Sn4Ta4TeSe3 (space group I4mm) by rVV10 → cell volume 585.4 Å³, number of formula units Z 2, volume per atom 24.39 Å³
Sc3TiFe2Si4 (space group Cm) by r²SCAN → unit cell volume 316.8 Å³, number of formula units Z 2
CdMg3S3Se (space group R3m) by WC → cell volume V (hexagonal axes) 582.1 Å³, number of formula units Z 3
barium pyroarsenate (space group P-1) by r²SCAN → unit cell volume (Z = 4) 732.2 Å³
TiNbCSi (space group R3m) by GGA-PBE → cell volume (hexagonal axes) 164.2 Å³, number of formula units Z 3
HfWN2 (space group P-6m2) by GGA-PBEsol → unit-cell volume 42.48 Å³, number of formula units Z 1
Sr2FePbO6 (space group I4/m) by r²SCAN (remark: not the ground state) → unit cell volume 262.9 Å³, number of formula units Z 2
metallic rhodium (space group Fm-3m) by GGA-PBE → cell volume (4 atoms) 56.58 Å³
TiRu2Al (space group P4/mmm) by GGA-PBEsol → unit cell volume (Z = 1) 54.67 Å³, volume per atom 13.67 Å³
Hf3Mn2Ag (space group P4/mmm) by SG4 → cell volume (6 atoms) 99.41 Å³
Zr3Mo4 (space group I4/mmm) by r²SCAN → unit cell volume (14 atoms) 257.7 Å³
In3PAsSb (space group P3m1) by PET-MAD-S 1.6+D3(BJ) (machine-learned potential) → volume of the conventional unit cell 174.4 Å³, number of atoms in the cell 6, volume per atom 29.06 Å³
Al4Sb2O9 (space group P321) by r²SCAN → volume of the conventional unit cell 570.1 Å³, number of atoms in the cell 45
TaPt2Se4Te2 (space group Cm) by rev-vdW-DF2 → cell volume V (Z = 2) 422.7 Å³
BaSr3Te4 (space group Pm-3m) by MS2 → unit cell volume 313.2 Å³, number of atoms in the cell 8
cubic lead zirconium oxide (space group Pm-3m) by GGA-PBE → unit cell volume (Z = 1) 73.37 Å³
Mg2ZnO3 (space group P63mc) by MACE-MPA-0 (machine-learned potential) → unit cell volume (12 atoms) 146.6 Å³
Ti6NbMoC4 (space group R3m) by SOGGA → unit cell volume (hexagonal axes) 459.5 Å³, number of formula units Z 3
Ni3AlZn2Ga (space group C2/m) by GGA-PBEsol → cell volume V 180.9 Å³, number of formula units Z 2
HfVIr (space group Imma) by r²SCAN → unit cell volume 193.0 Å³, number of formula units Z 4
Cd2InBi (space group P4/mmm) by r²SCAN → unit cell volume (4 atoms) 104.2 Å³
Al4PAs2Sb (space group Amm2) by GFN1-xTB (tight binding) → unit-cell volume (16 atoms) 358.3 Å³
Cd3ZnSe3Te (space group Cm) by r²SCAN → volume of the conventional unit cell (16 atoms) 459.8 Å³
Ti2Pt3Se10 (space group P-3m1) by GFN1-xTB (tight binding) → unit-cell volume (Z = 1) 280.9 Å³